First-principles data

PBE predicts that CsTl4Cl5 [P4/m, No. 83] has a net magnetic moment of 0.00 μB/formula unit. r²SCAN predicts that Cr2Sn3Si [C2, No. 5] (remark: not the ground state; doubtful: it relaxed to a cell whose proportions differ from the given one's by over 8%) has a net magnetic moment of 6.83 μB/formula unit. r2SCAN+U predicts that Zr2MoO6 [P-1, No. 2] (remark: the magnetic order is undecided) has a net magnetic moment of 2.00 μB/formula unit. r2SCAN+rVV10 predicts that CuGaGe2P4 [Pmm2, No. 25] has a net magnetic moment of 0.00 μB/formula unit.